magnesium tantalum molybdenum oxide Mg2TaMoO6 [P21/m] by r²SCAN+U -> magnitude of the Mo quadrupole coupling constant 3.33 MHz, position of the highest-frequency peak in the molybdenum NQR spectrum 0.945 MHz
CaMnAmTiO6 [Pc] by r²SCAN+U -> magnitude of the Mn quadrupole coupling constant 40.9 MHz, position of the highest-frequency peak in the manganese NQR spectrum 11.3 MHz, V_zz at the Ti nucleus -4.14 ×10²¹ V/m², EFG asymmetry (Ti) 0.18, magnitude of the Ti quadrupole coupling constant 24.7 MHz, position of the highest-frequency peak in the titanium NQR spectrum 5.29 MHz
lanthanum tantalum germanide LaTa4Ge2 [Cmmm] by r²SCAN -> magnitude of the Ge quadrupole coupling constant 41.1 MHz, position of the highest-frequency peak in the germanium NQR spectrum 6.83 MHz
Mg-Au-Zn compound MgAu2Zn4 [P42/mnm] by r²SCAN -> magnitude of the Zn quadrupole coupling constant 13.5 MHz, position of the highest-frequency peak in the zinc NQR spectrum 3.95 MHz
C14H10ClNO6 [P-1] by r²SCAN+rVV10 -> magnitude of the Cl quadrupole coupling constant 69.3 MHz, position of the highest-frequency peak in the chlorine NQR spectrum 34.7 MHz
Nb-Au-Ga compound Nb2AuGa3 [P63/mmc] by r²SCAN -> magnitude of the Ga quadrupole coupling constant 12.3 MHz, position of the highest-frequency peak in the gallium NQR spectrum 6.44 MHz
Ba2Pd(AsO4)2 [C2/m] by r²SCAN -> magnitude of the As quadrupole coupling constant 40.3 MHz, position of the highest-frequency peak in the arsenic NQR spectrum 22.7 MHz
Ba-Mg-Ga compound Ba5Mg4Ga4 [I4/m] by r²SCAN -> magnitude of the Ga quadrupole coupling constant 13.9 MHz, position of the highest-frequency peak in the gallium NQR spectrum 7.04 MHz
barium bismuth oxide BaBi2O5 [Cmcm] by r²SCAN -> magnitude of the Bi quadrupole coupling constant 282 MHz, position of the highest-frequency peak in the bismuth NQR spectrum 46.8 MHz
Ni-Cu-Sn compound NiCuSn2 [Pmma] by r²SCAN -> magnitude of the Cu quadrupole coupling constant 20.6 MHz, position of the highest-frequency peak in the copper NQR spectrum 10.6 MHz
strontium nickel ruthenium oxide SrNiRuO6 [C2] by r²SCAN+U -> magnitude of the Ni quadrupole coupling constant 9.36 MHz, position of the highest-frequency peak in the nickel NQR spectrum 4.85 MHz, V_zz at the Ru nucleus -9.75 ×10²¹ V/m², EFG asymmetry (Ru) 0.19, magnitude of the Ru quadrupole coupling constant 108 MHz, position of the highest-frequency peak in the ruthenium NQR spectrum 32.3 MHz
Ti2Ru [I4/mmm] by r²SCAN -> magnitude of the Ru quadrupole coupling constant 5.12 MHz, position of the highest-frequency peak in the ruthenium NQR spectrum 1.54 MHz
C20H14I2N4O2 [P-1] by r²SCAN+rVV10 -> magnitude of the I quadrupole coupling constant 2243 MHz, position of the highest-frequency peak in the iodine NQR spectrum 673 MHz
lithium magnesium ruthenium oxide Li3Mg2RuO6 [C2/m] by r²SCAN -> magnitude of the Ru quadrupole coupling constant 8.12 MHz, position of the highest-frequency peak in the ruthenium NQR spectrum 2.24 MHz
lithium mercury gallium fluoride LiHgGaF6 [P-31c] by r²SCAN -> magnitude of the Ga quadrupole coupling constant 3.38 MHz, position of the highest-frequency peak in the gallium NQR spectrum 1.69 MHz, V_zz at the F nucleus 9.78 ×10²¹ V/m², EFG asymmetry (F) 0.58
VBrCl3 [P21/m] by r²SCAN+U+rVV10 -> magnitude of the Br quadrupole coupling constant 164 MHz, position of the highest-frequency peak in the bromine NQR spectrum 88.6 MHz
Ba-Mg-Rh-Ga compound BaMg2RhGa [P4/mmm] by r²SCAN -> magnitude of the Ga quadrupole coupling constant 73.2 MHz, position of the highest-frequency peak in the gallium NQR spectrum 36.6 MHz
TiCuGaGe [P4/nmm] by r²SCAN -> magnitude of the Cu quadrupole coupling constant 1.53 MHz, position of the highest-frequency peak in the copper NQR spectrum 0.766 MHz, V_zz at the Ga nucleus -0.98 ×10²¹ V/m², EFG asymmetry (Ga) 0.00, magnitude of the Ga quadrupole coupling constant 4.05 MHz, position of the highest-frequency peak in the gallium NQR spectrum 2.03 MHz
C2H8CoMoN2O4 [P21/c] by r²SCAN+rVV10 -> magnitude of the Mo quadrupole coupling constant 2.55 MHz, position of the highest-frequency peak in the molybdenum NQR spectrum 0.708 MHz
LiMnCrO4 [Imma] by r²SCAN+U -> magnitude of the Mn quadrupole coupling constant 23.6 MHz, position of the highest-frequency peak in the manganese NQR spectrum 6.66 MHz, V_zz at the Cr nucleus 2.47 ×10²¹ V/m², EFG asymmetry (Cr) 0.54, magnitude of the Cr quadrupole coupling constant 8.95 MHz, position of the highest-frequency peak in the chromium NQR spectrum 4.68 MHz
Cs2PuBr4Cl2 [C2/m] by r²SCAN+U -> magnitude of the Br quadrupole coupling constant 91.8 MHz, position of the highest-frequency peak in the bromine NQR spectrum 47.1 MHz, V_zz at the Cl nucleus 5.56 ×10²¹ V/m², EFG asymmetry (Cl) 0.20, magnitude of the Cl quadrupole coupling constant 11.0 MHz, position of the highest-frequency peak in the chlorine NQR spectrum 5.53 MHz
lithium magnesium ruthenium hydride LiMg4Ru2H13 [P63/mmc] by r²SCAN -> magnitude of the Ru quadrupole coupling constant 1.69 MHz, position of the highest-frequency peak in the ruthenium NQR spectrum 0.508 MHz
BiSbO4 [P21/c] by r²SCAN -> magnitude of the Sb quadrupole coupling constant 222 MHz, position of the highest-frequency peak in the antimony NQR spectrum 66.3 MHz
Ti-Nb-Cu-Zn compound Ti2NbCu2Zn5 [P4/mbm] by r²SCAN -> magnitude of the Nb quadrupole coupling constant 21.0 MHz, position of the highest-frequency peak in the niobium NQR spectrum 3.49 MHz, V_zz at the Cu nucleus -3.61 ×10²¹ V/m², EFG asymmetry (Cu) 0.83, magnitude of the Cu quadrupole coupling constant 19.2 MHz, position of the highest-frequency peak in the copper NQR spectrum 10.7 MHz
Ba2OClF [P3m1] by r²SCAN+rVV10 -> magnitude of the Cl quadrupole coupling constant 1.20 MHz, position of the highest-frequency peak in the chlorine NQR spectrum 0.599 MHz, V_zz at the F nucleus -0.45 ×10²¹ V/m², EFG asymmetry (F) 0.00
potassium beryllium aluminum fluoride KBe2AlF8 [R-3m] by r²SCAN -> magnitude of the Be quadrupole coupling constant 0.599 MHz, position of the highest-frequency peak in the beryllium NQR spectrum 0.300 MHz, V_zz at the Al nucleus -0.011 ×10²¹ V/m², EFG asymmetry (Al) 0.00, magnitude of the Al quadrupole coupling constant 0.037 MHz, position of the highest-frequency peak in the aluminum NQR spectrum 0.011 MHz
nickel zinc arsenide Ni7ZnAs2 [I4/mmm] by r²SCAN -> magnitude of the As quadrupole coupling constant 1.16 MHz, position of the highest-frequency peak in the arsenic NQR spectrum 0.580 MHz
scandium niobium rhodium boride Sc2NbRh5B2 [P4/mbm] by r²SCAN -> magnitude of the Nb quadrupole coupling constant 0.571 MHz, position of the highest-frequency peak in the niobium NQR spectrum 0.095 MHz, V_zz at the B nucleus -0.39 ×10²¹ V/m², EFG asymmetry (B) 0.04, magnitude of the B quadrupole coupling constant 0.386 MHz, position of the highest-frequency peak in the boron NQR spectrum 0.193 MHz
Mg2Cr3TiS8 [R-3m] by r²SCAN -> magnitude of the Cr quadrupole coupling constant 2.84 MHz, position of the highest-frequency peak in the chromium NQR spectrum 1.47 MHz, V_zz at the Ti nucleus -7.72 ×10²¹ V/m², EFG asymmetry (Ti) 0.00, magnitude of the Ti quadrupole coupling constant 46.1 MHz, position of the highest-frequency peak in the titanium NQR spectrum 9.87 MHz
RbAlP2S7 [C2] by r²SCAN+rVV10 -> magnitude of the Al quadrupole coupling constant 2.57 MHz, position of the highest-frequency peak in the aluminum NQR spectrum 0.758 MHz, V_zz at the P nucleus 3.22 ×10²¹ V/m², EFG asymmetry (P) 0.18
calcium platinum copper silicide CaPtCuSi2 [I-4m2] by r²SCAN -> magnitude of the Cu quadrupole coupling constant 4.29 MHz, position of the highest-frequency peak in the copper NQR spectrum 2.15 MHz, EFG asymmetry (Si) 0.92
Zn2GaAl2 [C2/m] by r²SCAN -> magnitude of the Ga quadrupole coupling constant 25.3 MHz, position of the highest-frequency peak in the gallium NQR spectrum 14.4 MHz, V_zz at the Al nucleus -1.09 ×10²¹ V/m², EFG asymmetry (Al) 0.06, magnitude of the Al quadrupole coupling constant 3.88 MHz, position of the highest-frequency peak in the aluminum NQR spectrum 1.16 MHz